DFT results

| Compound | Symmetry | Functional | Result |
|---|---|---|---|
| SbF$_{5}$ | C2/c | r2SCAN+rVV10 | cell volume V 331.2 Å³; number of formula units Z 4 |
| YW$_{4}$B | Pmmn | r²SCAN | cell volume V 1185 Å³; number of atoms in the cell 72 |
| Hg1 Sn1 Te4 Tl2 | I4̄2m | PBE | cell volume V (Z = 2) 552.0 Å³ |
| LuZnScTe$_{4}$ | C2/m | r2SCAN+rVV10 | cell volume V 852.3 Å³; number of atoms in the cell 28 |
| SnSi$_{2}$O$_{6}$ | C2 | PBE | cell volume V 268.0 Å³; number of atoms in the cell 18 |
| Sr$_{2}$ScNbO$_{6}$ | P4/mmm | PBE | cell volume V (Z = 1) 137.1 Å³ |
| fluorite-type PtAl2 | Fm-3m | PET-MAD-S 1.6 (machine-learned potential) | cell volume V (Z = 4) 206.9 Å³ |
| LaScNi2Sn2 | P-3m1 | OFR2 | cell volume V (Z = 1) 122.8 Å³; volume per atom 20.46 Å³ |
| ordered Y$_{6}$Si$_{0.5}$Ge$_{0.5}$Te$_{3}$Se$_{2}$ | C2/m | HSE06 | cell volume V 1279 Å³; number of atoms in the cell 48; volume per atom 26.64 Å³ |
| Pt$_{5}$NiAs | P4/mmm | BEEF-vdW | cell volume V 112.7 Å³; number of atoms in the cell 7; volume per atom 16.10 Å³ |
| Rb2LiAuH6 | I4/mmm | HSE06 | cell volume V 330.0 Å³; number of atoms in the cell 20 |
| Ag2AuI3 | P-3m1 | PET-OMat-S (machine-learned potential) | cell volume V (6 atoms) 171.3 Å³ |
| ZrGaSi$_{2}$ | I4/mmm | r²SCAN | cell volume V 129.0 Å³; number of atoms in the cell 8 |
| clinopyroxene MgGeO$_{3}$ | - | r2SCAN+rVV10 | cell volume V (40 atoms) 430.4 Å³ |
| Cs$_{2}$NaPt$_{3}$IrTe$_{6}$ | R$\bar{3}$m | r2SCAN+rVV10 | cell volume V (hexagonal axes, 39 atoms) 1184 Å³ |
| ordered MgSnP$_{1.5}$As$_{0.5}$ | C2 | PBEsol | cell volume V 407.3 Å³; number of atoms in the cell 16 |
| Nb | Im$\bar{3}$m | r2SCAN+SOC | cell volume V (2 atoms) 36.01 Å³ |
| MgCdHg4Te6 | P3m1 | r²SCAN | cell volume V (Z = 1) 422.2 Å³ |
| Zr$_{5}$Ti$_{3}$Co$_{2}$Ag$_{6}$ | I4mm | PBEsol | cell volume V 548.8 Å³; number of formula units Z 2 |
| half-Heusler TiFeTe | - | PBEsol | cell volume V (12 atoms) 195.8 Å³ |
| Au1 La4 Te3 | Cmmm | r²SCAN | cell volume V (16 atoms) 535.7 Å³ |
| CaSm$_{3}$C | Pm$\bar{3}$m | r²SCAN | cell volume V (5 atoms) 144.3 Å³ |
| ScTaO3S | P-1 | r2SCAN+rVV10 | cell volume V (48 atoms) 667.7 Å³ |
| CsCaBiBr$_{6}$ | P312 | r²SCAN | cell volume V (Z = 1) 390.2 Å³ |